First-principles data

* Y2SbTe (P4/mmm), (110) surface, 18.3 Å film: DFT (r2SCAN) average distance from each atom to its closest neighbor 3.041 Å, slab thickness d between the centres of the outermost atoms 15.85 Å, min. internuclear distance 2.946 Å
* MoO3 (molybdenum(VI) oxide) (Cmcm), +1% strain along [010], no Poisson relaxation: r2SCAN+rVV10 average distance from each atom to its closest neighbor 1.793 Å, minimum distance from Mo to its nearest neighbors 1.669 Å, distance from molybdenum to the furthest atom in its first coordination sphere 1.669 Å
* N2 S1 Zr2(11-20) slab (P-3m1), thickness t = 3.6 Å: hybrid DFT (HSE06) average distance from each atom to its closest neighbor 2.122 Å, slab thickness d between the centres of the outermost atoms 1.937 Å, min. internuclear distance 1.972 Å
* C14H24Sn2 (C2/m), on the lattice of C14H24Ge2: HSE06+D3 average distance from each atom to its closest neighbor 1.143 Å, mean Sn-site bond distance (CN = 4) 2.117 Å
* S2 Sc1 Sr1 (R-3m), same cell size and shape as CaScS2: DFT (r2SCAN) average distance from each atom to its closest neighbor 2.657 Å, mean Sr-site bond distance (CN = 6) 2.840 Å
* As1 Ba1 Rb1 (P-62m), same cell size and shape as KBaAs: DFT (PBEsol) average distance from each atom to its closest neighbor 3.300 Å, mean Rb-site bond distance (CN = 12) 3.617 Å
* Se1 Sn2 Te1, two-dimensional (2D) nanosheet, same cell size and shape as Ge2SeTe: DFT (PBEsol) average distance from each atom to its closest neighbor 2.821 Å, thickness excluding van der Waals radii 3.171 Å, average distance from the Sn site to its first coordination shell 2.867 Å
* V7Fe6 (R-3m), (10-11) surface, 4.0 Å film: DFT (PBEsol) (remark: doubtful) average distance from each atom to its closest neighbor 2.280 Å, slab thickness d between the centres of the outermost atoms 3.118 Å, min. internuclear distance 2.187 Å
* Hf1 N8 Ti6 Zr1 (Fmmm), shear strain of +1.5% between the [100] and [010] directions: DFT (r2SCAN) average distance from each atom to its closest neighbor 2.126 Å, minimum distance from Zr to its nearest neighbors 2.189 Å, distance from zirconium to the furthest atom in its first coordination sphere 2.218 Å
* Nb2WMo8 (C2/m), (001) surface, 20.4 Å film: DFT (r2SCAN) average distance from each atom to its closest neighbor 2.678 Å, slab thickness d between the centres of the outermost atoms 19.46 Å, min. internuclear distance 2.502 Å
* YZr5In6 (Immm), (001) surface, 13.4 Å film: DFT (r2SCAN) average distance from each atom to its closest neighbor 3.108 Å, slab thickness d between the centres of the outermost atoms 11.51 Å, min. internuclear distance 3.043 Å
* Sc2PdRh (P4/mmm), on the lattice of Sc2NiPd: DFT (r2SCAN) average distance from each atom to its closest neighbor 2.789 Å, mean Rh-site bond distance (CN = 14) 2.964 Å
* Al1 As1 Ga1 Sb1(010) slab (Pmc2_1), thickness t = 14.4 Å: hybrid DFT (HSE06) average distance from each atom to its closest neighbor 2.516 Å, slab thickness d between the centres of the outermost atoms 12.59 Å, min. internuclear distance 2.479 Å
* Pb2GeSi5 (P3m1), on the lattice of Sn2GeSi5: DFT (r2SCAN) average distance from each atom to its closest neighbor 2.446 Å, mean Pb-site bond distance (CN = 4) 2.576 Å
* Mo1 S5 Se1 Ta2 (Cm), two-dimensional (2D) nanosheet, 2-layer: r2SCAN+D3(BJ) average distance from each atom to its closest neighbor 2.443 Å, thickness excluding van der Waals radii 9.411 Å, average spacing between adjacent layers 6.149 Å
* Ag1 Ba1 O2 (Cmmm), same cell size and shape as SrAgO2: DFT (r2SCAN) average distance from each atom to its closest neighbor 2.175 Å, mean Ba-site bond distance (CN = 6) 2.536 Å